Computed values

When BaMg3Te4 (P4/mmm) is calculated with MACE-MPA-0 (machine-learned potential), the volume of the unit cell is 257.4 Å³, the number of formula units Z is 1 and the volume per atom is 32.17 Å³.
We ran PBE on Ir11Ni2Zn4C6 (Pmmm) and found that its unit cell volume is 281.5 Å³ and its number of atoms in the cell is 23.